Computed values

| Compound | Symmetry | Case | Theory | Isomer shift against Ru metal (Ru) [mm/s] | Quadrupole coupling (Ru) [mm/s] | Field gradient Vzz (Ru) [×10²¹ V/m²] | Field gradient's asymmetry (Ru) |
|---|---|---|---|---|---|---|---|
| O$_6$RuScTi | P$\bar{3}$1c, trigonal | 99Ru Mössbauer effect | r²SCAN | 0.04 | 0.02 | 0.31 | 0.47 |
| GaRhRuY$_2$ | Imm2, orthorhombic | 99Ru Mössbauer effect | r²SCAN | -0.05 | -1.10 | -14.2 | 0.50 |